We ran r2SCAN on PtCuSi in #216 and found that its optical dielectric constant (real part, 633 nm) is -16 and its imaginary part of the relative permittivity at 633 nm is 3.7.
We ran r2SCAN on Mg$_{3}$Pd$_{4}$Si in #139 (remark: metallic, and in good metals electrons carry most of the heat) and found that its Pugh ratio (K/G) is 3.58, its longitudinal speed of sound is 4.74 km s⁻¹, its v$_{t}$ is 2.14 km s⁻¹, its average sound velocity is 2.41 km s⁻¹, its Debye temperature T$_{D}$ is 291 K and its minimal lattice thermal conductivity (k$_{min}$) is 0.82 W m⁻¹ K⁻¹.
When Mn2PbAl in P4/mmm (on the lattice of Mn2GaAl) is calculated with PBEsol+SOC, the near-Fermi-level density of states (DOS, window half-width ≈ 0.2 eV) is 0.921 states/eV per atom, the maximum spin magnetic moment on a single atom is 1.263 μ_B and the magnitude of the largest atomic orbital magnetic moment is 0.023 μ_B.
We ran r²SCAN+rVV10 on MnTa$_{3}$S$_{6}$ in #182 and found that its maximum atomic magnetic moment μ$_{max}$ is 4.10 μ_B, its magnetisation μ$_{0M}$ is 0.28 T, its magnitude of the spin polarization at the Fermi level is 47 % and its lowest energy among non-FM spin configurations, referenced to FM is 20 meV per magnetic atom.
We ran r2SCAN on Ni6InBi in P4/mmm and found that its unscreened plasma energy of the conduction electrons is 2.16 eV, its smallest principal value of unscreened ħω_p is 2.06 eV, its lowest volume plasmon energy E$_{p}$ is 15.80 eV, its negative of the ratio of the real to the imaginary part of the permittivity at 633 nm is 0.70, its solar absorptance at zero transmittance is 35 % and its visible transmittance T$_{vis}$ at a film thickness of 10 nm is 27 %.
When La$_{6}$SeS$_{5}$ in #12 is calculated with r²SCAN+rVV10, the Fermi-level density of states is 0.58 per eV per atom.
When Sc$_{6}$PuO$_{12}$ in #148 is calculated with r2SCAN, the m*$_{DOS}$ (electrons) is 15 m_e, the CB effective density of states at 300 K is 1.4e+21 per cm³, the ΔE to next CB (same spin) is 0.00 eV, the ΔE from CBM to opposite-spin CBM is 0.64 eV, the effective hole mass is 18 m_e and the DOS effective mass m*$_{DOS}$ (holes) is 9.7 m_e.
When Ga$_{2}$S$_{3}$ (gallium(III) sulfide) in #178 is calculated with r2SCAN, the occupation n_4s per Ga atom is 1.0, the mean energy of the filled gallium 4s states measured from the valence band edge is -7.55 eV, the occupation n_4p per Ga atom is 1.6, the occupation n_3p per S atom is 4.6 and the mean energy of the filled sulfur 3p states measured from the valence band edge is -2.67 eV.
We ran r2SCAN on AsCl5 in P63/mmc (on the lattice of SbCl5) (remark: doubtful) and found that its reciprocal of the direction-averaged inverse hole effective mass is 5.359 m_e.
When NiAu in #129 is calculated with r2SCAN, the occupation n_3d per Ni atom is 8.8, the mean energy of the filled nickel 3d states measured from the Fermi level is -1.92 eV, the occupation n_5d per Au atom is 9.7 and the mean energy of the filled gold 5d states measured from the Fermi level is -4.60 eV.
We ran r2SCAN on TiVMoRh in #99 and found that its Fermi-level density of states is 0.39 per eV per atom.
We ran r2SCAN on BaBr2·2H2O in C2/c and found that its strongest IR peak position is 3560 cm^-1, its band strength A of the most intense IR absorption is 1920 km/mol, its IR intensity summed over all modes is 5809 km/mol and its highest polar LO phonon frequency is 3591 cm^-1.